Calculated properties

Q: What does r²SCAN give for SrPdP (space group P21/c)?
A: The cell volume V (Z = 4) is 279.6 Å³.

Q: What does GGA-PBEsol give for Sn2SiGe2 (space group C2/m)?
A: The volume of the unit cell (10 atoms) is 217.4 Å³ and the volume per atom is 21.74 Å³.